Al2PtPd2 (Cmc21, no. 36) / r2SCAN / average partial charge on palladium by Bader partitioning: -1.11 e / average partial charge on platinum by Bader partitioning: -1.75 e / average partial charge on aluminum by Bader partitioning: 1.99 e
Fe4TmB (P6/mmm, no. 191) / r2SCAN / B-site V_zz: -0.69 ×10²¹ V/m² / electric field gradient asymmetry η at the boron nucleus: 0.00 / B quadrupolar coupling magnitude: 0.678 MHz / highest B NQR frequency: 0.339 MHz
LiSb3O8 (P21/c, no. 14) / r2SCAN shifted to the HSE06 gap / photon energy hν at the 1 per micron onset of direct absorption: 3.74 eV / calculated absorption threshold measured from the band-gap energy: 0.70 eV / photon energy hν at the 10 per micron onset of direct absorption: 4.72 eV / direct absorption coefficient at 589 nm: 0.00 per μm / ideal solar cell efficiency for a 0.5 μm thick absorber with direct absorption only: 0.6 %
SnHgAg2S2Se2 (C2, no. 5) / LDA / calculated VBM–CBM gap: 0.00 eV
SnZnTl2Te4 (I-42m, no. 121) / r2SCAN+rVV10 / density-of-states mass of conduction electrons: 0.48 m_e / N_C (300 K): 8.2e+18 per cm³ / spacing of the two lowest CBs: 1.39 eV / effective mass of holes: 0.44 m_e / hole density-of-states effective mass: 0.61 m_e / N_v at 300 K: 1.2e+19 per cm³
CsCl-type TlI (Pm-3m), electrons / r2SCAN with spin–orbit coupling (remark: The undoped crystal's own electrons and holes change the coefficient by 10 μV/K or more up to 10¹⁸ per cm³ at 900 K, and the second set's often at heavier doping and lower temperature too. Those values hang on the gap, and on giving electrons and holes the same relaxation time. r2SCAN usually makes a gap too narrow. HSE06 gives these bands a gap of 1.26 eV) / absolute Seebeck coefficient S(T = 300 K) at doping level N = 1e+18 cm⁻³: -327 uV/K / absolute Seebeck coefficient S(T = 300 K) at doping level N = 1e+19 cm⁻³: -147 uV/K / absolute Seebeck coefficient S(T = 300 K) at doping level N = 1e+20 cm⁻³: -41 uV/K
film of VGe2 on AlN (10-10) / r2SCAN / specific interface energy γ_i: 2.02 J/m^2
Cd5SSeTe3 (R3m, no. 160), +0.8% uniaxial strain along [0001] / HSE06 / mean transverse strain ε_trans: -0.234 %
NbS2Br2 (P-1, no. 2) / r2SCAN with spin–orbit coupling / σ/τ at zero doping and T = 900 K: 0.00031 ×10¹⁸ per Ω m s
TiNbRu2 (P4/mmm) / PBEsol / frequency of the lowest Γ-point optical mode (negative values denote imaginary frequencies): 113.6 cm⁻¹
Na3CoCO7P (P21, no. 4) / r2SCAN+U and HSE06 / single-crystal elastic constant C44: 3.0 GPa / single-crystal elastic constant C55: 40.9 GPa / single-crystal elastic constant C66: 28.7 GPa / single-crystal elastic constant C15: 7.2 GPa / single-crystal elastic constant C25: 4.0 GPa / single-crystal elastic constant C35: -0.3 GPa
GdCd4O(BO3)3 (Cm) / r2SCANh / formation energy per atom: -2.24 eV/atom
Co3ScB2 (P6/mmm, no. 191) / r2SCAN / net magnetization: 0.00 μB/atom
(100)-oriented Al2GaV5 surface (I4/mmm, no. 139), 5.5 Å film / BEEF-vdW (remark: doubtful: it includes the strain energy of another functional's geometry) / surface energy: 2.06 J/m^2
CuY8Sr3F32 (Cm, no. 8) / r2SCAN0 (remark: the magnetic order is undecided) / max. atomic moment: 0.84 μB / magnetisation μ_0M: 0.02 T
pyrochlore Zr2La2O7, point defect V_O, site 48f at 0.42 0.12 0.12 / r2SCAN with HSE06 band edges (remark: further charges may be stable) / emission bandwidth at 300 K for hole capture by a center of charge +1: 0.62 eV
TiSc5N6 (C2/m, no. 12) / r2SCAN / single-crystal elastic constant C44: 175 GPa / single-crystal elastic constant C55: 174 GPa / single-crystal elastic constant C66: 179 GPa / single-crystal elastic constant C15: 6.8 GPa / single-crystal elastic constant C25: -6.5 GPa / single-crystal elastic constant C35: 0.1 GPa
Zn4CsAs2P (P4/mmm, no. 123) / r2SCAN / formation energy per atom: -0.41 eV/atom
SrBaAl2 (Amm2) / PBEsol / N(E) within ~0.2 eV of E_F: 1.130 states/eV per atom / average Fermi velocity: 2.514 10⁵ m/s / G_H: 10.53 GPa / E_VRH: 27.87 GPa / intraband plasma frequency ω_p (isotropic average): 2.659 eV / mean ρ_0 × λ over crystal directions: 20.99 10⁻¹⁶ Ω m²
Al4In4PAs7 (R3m, no. 160), neutral point defect V_Al (site 3 of 4), 48-atom cell / PBEsol (remark: doubtful) / total magnetization of the cell: 0.143 μB / highest spin moment of any atom: 0.009 μB
RhSr3N3 (P63/m, no. 176) / r2SCAN / net magnetization: 0.12 μB/atom
SnIn (P4/mmm, no. 123), at 4 GPa / HSE06 / mean atomic volume: 25.3 Å³/atom
MoW3Se2S6 (P3m1, no. 156), at 300 K / r2SCAN+rVV10 / median phonon MFP for thermal transport: 290 nm / median v_g of heat-carrying phonons: 2.9 km/s / τ_median of heat-conducting phonons: 57 ps
Mo2CuBiO8 (P1, no. 1) / r2SCAN / E_hull: 14 meV/atom / cohesion energy: 5.10 eV/atom / density ρ: 6.25 g/cm^3 / E_form (SOC): -1.705 eV/atom
ZnCuCo2Sc4 (R-3m, no. 166) / r2SCAN / ε_2 at 3 eV excluding the intraband (Drude) term: 9.4 / ε_2 at 5 eV excluding the intraband (Drude) term: 7.0
CoBi3O7 (Ama2, no. 40), at 600 K / r2SCAN+U / median phonon MFP for thermal transport: 11 nm / median v_g of heat-carrying phonons: 2.1 km/s / τ_median of heat-conducting phonons: 4.5 ps
baddeleyite-type HfO2, (S_O–W_Hf) defect complex / PBE0 (remark: some electrons of S_O–W_Hf(-4) may be the host's own; some electrons of W_Hf(-3) may be the host's own; a level of S_O–W_Hf may be missing) / association energy (positive if bound) for S_O^-1 + W_Hf^-3 -> (S_O–W_Hf)^-4: 1.48 eV
GaFe3Si2 (P6/mmm, no. 191) / r2SCAN / net magnetization: 0.00 μB/atom
Sn2NaCl5 (Pnnm, no. 58) / r2SCAN+rVV10 shifted to the HSE06 gap / photon energy hν at the 1 per micron onset of direct absorption: 3.93 eV / calculated absorption threshold measured from the band-gap energy: 0.19 eV / photon energy hν at the 10 per micron onset of direct absorption: 4.18 eV / direct absorption coefficient at 589 nm: 0.00 per μm / ideal solar cell efficiency for a 0.5 μm thick absorber with direct absorption only: 0.2 %
HgCsF5 (Imma, no. 74) / r2SCAN / formation energy per atom: -1.67 eV/atom
MgAg3Rb3Cl8 (R-3m, no. 166) / r2SCAN+rVV10 / ΔE(VB1–VB2): 0.00 eV
IrCoTa (P63/mmc, no. 194) / r2SCAN / distance between the nearest tantalum and cobalt atoms: 2.45 angstrom / shortest Ir–Ir distance: 2.67 angstrom